Computed values

When GeSi2Ti6 [P-62m] is calculated with DFT-PBEsol, the unit cell volume (Z = 1) is 139.6 Å³.
We ran DFT-PBEsol on GaRh2Si2 [C2/m] and found that its unit cell volume (Z = 2) is 144.8 Å³ and its volume per atom is 14.48 Å³.
When Ga9Ir3Zr2 [Cmcm] is calculated with DFT-r2SCAN, the unit cell volume is 884.8 Å³ and the number of formula units Z is 4.
When BaGeTeO6 [P312] is calculated with r2SCAN+rVV10, the unit cell volume (Z = 1) is 130.8 Å³.
We ran DFT-PBE on GeO4Sn [Pnc2] and found that its unit cell volume (12 atoms) is 131.5 Å³.
We ran DFT-r2SCAN on BaZn2Al [R-3m] and found that its unit cell volume (hexagonal axes) is 301.1 Å³ and its number of formula units Z is 3.
We ran optPBE-vdW on O2P [C2] and found that its unit cell volume is 388.1 Å³, its number of atoms in the cell is 24 and its volume per atom is 16.17 Å³.
When AgAl [I4_1/amd] is calculated with DFT (LDA), the unit cell volume (Z = 4) is 126.0 Å³.
When GaIn3SSeTe2 [Cm] is calculated with HSE06+D3(BJ), the unit cell volume is 473.0 Å³ and the number of formula units Z is 2.
We ran DFT-r2SCAN on AgAl2La6 [Immm] and found that its unit cell volume (36 atoms) is 1157 Å³.
When CrRu3 [Pmm2] is calculated with MACE-MPA-0 (machine-learned potential), the unit cell volume (Z = 1) is 54.10 Å³.
We ran revPBE+D3 on rutile (O2Ti) and found that its unit cell volume is 62.64 Å³ and its number of formula units Z is 2.
We ran r2SCAN+U on C4CaNi3O12 [R32] and found that its unit cell volume (hexagonal axes) is 598.8 Å³ and its number of atoms in the cell is 60.
We ran DFT-r2SCAN on IrPtGe2 [Pmn21] and found that its unit cell volume is 127.3 Å³ and its number of atoms in the cell is 8.
We ran DFT-r2SCAN on C10Hf15Pb6 [P-3m1] and found that its unit cell volume is 521.1 Å³ and its number of atoms in the cell is 31.
We ran r2SCAN+U on NbO10V3 [P4/n] and found that its unit cell volume (Z = 2) is 357.3 Å³.
When BBeZr [P6_3/mmc] is calculated with DFT-r2SCAN, the unit cell volume (6 atoms) is 70.32 Å³ and the volume per atom is 11.72 Å³.
We ran DFT-r2SCAN on CoPt5 [P-62m] and found that its unit cell volume is 89.13 Å³, its number of atoms in the cell is 6 and its volume per atom is 14.86 Å³.
We ran DFT-r2SCAN on GaO4Ta [C2/m] and found that its unit cell volume (24 atoms) is 298.2 Å³ and its volume per atom is 12.43 Å³.
When CaTi2O5 [P-1] is calculated with rigid-ion Morse (force field), the unit cell volume is 200.0 Å³ and the number of formula units Z is 2.
When Cd2HgMg2S5 [P3m1] is calculated with DFT-PBE, the unit cell volume is 501.0 Å³, the number of formula units Z is 2 and the volume per atom is 25.05 Å³.
We ran DFT-r2SCAN on Al2In2NSb3 [P-4m2] and found that its unit cell volume (8 atoms) is 212.2 Å³.
We ran rev-vdW-DF2 on pyrite-type MnTe2 and found that its unit cell volume (Z = 4) is 278.2 Å³.
When LaCdPS [R-3m] is calculated with DFT-r2SCAN, the unit cell volume (hexagonal axes) is 601.5 Å³ and the number of atoms in the cell is 24.